Calculated properties

[r2SCAN] SrHf2F11 (#72): resistivity times mean free path along worst axis = 151 ×10⁻¹⁶ Ω m², spin polarisation of current = -100 %
[r2SCAN] Ca3Hg2In (#123): width of hyperbolic range = 0.00 eV, mean interband ε2 from 800 to 2500 nm = 20
[r2SCAN] VW3Mo8 (#71): permittivity at 633 nm (ε1) = 0.33, permittivity at 633 nm (ε2) = 28
[r2SCAN] Sr2Pd2Pt (#71): mean interband ε2 from 800 to 2500 nm = 24
[r2SCAN] La4Ir7Ge6 (#229): states at the Fermi level per eV per atom of its element (La 5d) = 0.51, states at the Fermi level per eV per atom of its element (La 4f) = 0.038, states at the Fermi level per eV per atom of its element (Ir 5d) = 0.40, states at the Fermi level per eV per atom of its element (Ge 4s) = 0.034, states at the Fermi level per eV per atom of its element (Ge 4p) = 0.25
[r2SCAN] SrGeO3 (#19) (remark: signs depend on the cell's orientation): piezoelectric strain coefficient (d14) = -3.5 pC/N, piezoelectric strain coefficient (d25) = -0.9 pC/N, piezoelectric strain coefficient (d36) = -3.8 pC/N
[r2SCAN] AgInZrF8 (#9): calculated band gap = 3.37 eV
[M06-SX] Ga5Al3Sb2As6 (#38): calculated band gap = 1.27 eV
[r2SCAN] Ti8Ni3Pd (#123): formation energy = -0.32 eV per atom
[r2SCAN with HSE06 band edges] SrSn(PO4)2 (#15), interstitial O (O_i): unpaired electrons (charge +2) = 0.00, unpaired electrons (charge +1) = 1, unpaired electrons (charge 0) = 0.00, unpaired electrons (charge -1) = 1, unpaired electrons (charge -2) = 0.00
[PBEsol] YRh2Sn (#139): formation energy = -0.80 eV per atom
[r2SCAN] La4Si2O7S3 (#141): r2SCAN gap without the coupling = 2.98 eV